Task: estimate the r2SCAN+rVV10 with HSE06 band edges result for the hexagonal BN (0001)/trigonal GaPO4 (0001) interface.
Answer: valence offset (film less substrate) 2.42 eV and conduction offset (film less substrate) 1.22 eV